First-principles data

La3BiAsO [P21/m] by r2SCAN+rVV10 -> DOS at EF with SOC 0.41 per eV per atom